We ran r²SCAN+rVV10 on Cs1 Cu1 La2 Se4 (No. 63) and found that its modulus of rigidity is 23.1 GPa, its modulus of elasticity is 59.2 GPa, its Poisson ratio is 0.28, its mass density is 5.48 g/cm^3, its bulk modulus −V(∂P/∂V) is 45.6 GPa and its universal anisotropy index A^U is 0.41.